## monoclinic Ta2O5 (100) contacted by fcc Pd (111)
r2SCAN+rVV10 with HSE06 band edges results
remark: this method failed a lab check: a barrier's change between two metals on one substrate
n-type Schottky barrier height: 1.00 eV
p-type Schottky barrier height: 3.68 eV

## tetragonal Ba3In2O6 (001) contacted by cubic LaMg2 (100)
r2SCAN+rVV10 with HSE06 band edges results
remark: this method failed a lab check: a barrier's change between two metals on one substrate
n-type Schottky barrier height: -0.392 eV
p-type Schottky barrier height: 2.51 eV

## NbC (100)/1L MoSSe (S side down) contact
r2SCAN+rVV10 with HSE06 band edges results
remark: this method failed a lab check: a barrier's change between two contacts, against spectra
n-type Schottky barrier height: 0.191 eV
p-type Schottky barrier height: 1.76 eV

## Fd-3m YIr2(100) on Pmc21 AlGaN2(100) [wurtzite (11-20)]
r2SCAN+rVV10 with HSE06 band edges results
remark: this method failed a lab check: a barrier's change between two metals on one substrate
n-type Schottky barrier height: 2.12 eV
p-type Schottky barrier height: 2.27 eV

## Cr3Si/Si (110) contact, with interfacial N
r2SCAN with HSE06 band edges results
remark: this method failed its lab check
n-type Schottky barrier height: 0.52 eV
p-type Schottky barrier height: 0.60 eV

## WB2/H-terminated diamond (111) contact
r2SCAN with HSE06 band edges results
remark: this method failed its lab check
n-type Schottky barrier height: 4.81 eV
p-type Schottky barrier height: 0.48 eV

## scheelite-structured LiYF4 (112) covered by Pt (111)
r2SCAN+rVV10 with HSE06 band edges results
n-type Schottky barrier height: 5.24 eV

## amorphous Mg0.9Sm0.1O1.05 on Si3Ge
r2SCAN with hybrid band edges results
remark: a learned potential made the glass; this method failed its lab check; 4f levels left out
conduction band offset (Mg0.9Sm0.1O1.05 minus Si3Ge): 1.698 eV
valence band offset (barrier for holes from Si3Ge into Mg0.9Sm0.1O1.05): 3.036 eV

## Pd2Si on CdS(000-1)
r2SCAN with HSE06 band edges results
remark: this method failed a lab check: a barrier's change between two contacts on one III–V crystal; this method failed a lab check: a barrier's change between two nitrides or other such compounds on Si or Ge
n-type Schottky barrier height: 0.888 eV
p-type Schottky barrier height: 1.28 eV

## monoclinic V2O5 (001) contacted by bcc Na (110)
r2SCAN+rVV10 with HSE06 band edges results
remark: this method failed a lab check: a barrier's change between two metals on one substrate
n-type Schottky barrier height: 0.27 eV
p-type Schottky barrier height: 2.56 eV

## cubic LiI (100) contacted by hexagonal PtSb (10-10)
r2SCAN+rVV10 with HSE06 band edges results
remark: this method failed a lab check: a barrier's change between two metals on one substrate
n-type Schottky barrier height: 3.38 eV
p-type Schottky barrier height: 1.58 eV

## Fm-3m Co2MnSi(111) on Fm-3m Li2S(111)
r2SCAN+rVV10 with HSE06 band edges results
remark: this method failed a lab check: a barrier's change between two metals on one substrate
n-type Schottky barrier height: 1.22 eV
p-type Schottky barrier height: 3.11 eV

## α-FeSi2 on ZnO(000-1)
r2SCAN with HSE06 band edges results
remark: this method failed its lab check
n-type Schottky barrier height: 0.51 eV
p-type Schottky barrier height: 1.99 eV

## ScRu/SiGe (110) contact
r2SCAN with HSE06 band edges results
remark: this method failed its lab check
n-type Schottky barrier height: 0.50 eV
p-type Schottky barrier height: 0.53 eV

## InSe (0001) [P63/mmc] contacted by cubic LaCd (110), fit 2
r2SCAN+rVV10 with HSE06 band edges results
remark: this method failed a lab check: a barrier's change between two metals on one substrate
n-type Schottky barrier height: 0.446 eV
p-type Schottky barrier height: 0.676 eV

## tetragonal Cu2HgGeS4 (001) contacted by cubic MgAg (110)
r2SCAN+rVV10 with HSE06 band edges results
remark: this method failed a lab check: a barrier's change between two metals on one substrate
n-type Schottky barrier height: -0.05 eV
p-type Schottky barrier height: 1.13 eV

## C2/m NbSb2(20-1) on C2/c Ta2O5(100)
r2SCAN+rVV10 with HSE06 band edges results
remark: this method failed a lab check: a barrier's change between two metals on one substrate
n-type Schottky barrier height: 0.94 eV
p-type Schottky barrier height: 3.74 eV

## wolframite-structured ZnWO4 (010) covered by Pb (111)
r2SCAN+rVV10 with HSE06 band edges results
n-type Schottky barrier height: 0.447 eV

## Fm-3m Pd(110) on I4/mmm La2O2Te(103), fit 2
r2SCAN+rVV10 with HSE06 band edges results
remark: this method failed a lab check: a barrier's change between two metals on one substrate
n-type Schottky barrier height: 1.98 eV
p-type Schottky barrier height: 0.633 eV

## fluorite-structured ThO2 (111) covered by V (110)
r2SCAN+rVV10 with HSE06 band edges results
n-type Schottky barrier height: 1.67 eV

## MoP/AlN (0001) contact
r2SCAN with HSE06 band edges results
remark: this method failed its lab check
n-type Schottky barrier height: 2.14 eV
p-type Schottky barrier height: 3.47 eV

## orthorhombic PbZrO3 (001) contacted by cubic TiC (100)
r2SCAN+rVV10 with HSE06 band edges results
remark: this method failed a lab check: a barrier's change between two metals on one substrate
n-type Schottky barrier height: 1.19 eV
p-type Schottky barrier height: 2.34 eV

## orthorhombic MoO3 (100) contacted by trigonal NiTe2 (0001)
r2SCAN+rVV10 with HSE06 band edges results
remark: this method failed a lab check: a barrier's change between two metals on one substrate
n-type Schottky barrier height: 0.289 eV
p-type Schottky barrier height: 2.91 eV

## Ni(001) on Si-ended La2SiO5(010) (X1 oxyorthosilicate structure)
r2SCAN+rVV10 with HSE06 band edges results
n-type Schottky barrier height: 2.34 eV